Calculated properties

Task: estimate the MACE-MPA-0 (machine-learned potential) result for La2LuO6Y (space group P-3m1).
Answer: conventional cell volume (Z = 1) 170.9 Å³ and volume per atom 17.09 Å³